Calculated properties

Within GGA-PBEsol, SrLaOs2N4 in I4/mmm is found to have a ρ_calc of 9.83 g/cm3 and an electronic DOS g(E_F) of 0.29 per eV per atom.
LiNi4Sn4Ge in P3m1 was studied in r²SCAN, where its net magnetic moment μ equals 0.00 μB/atom.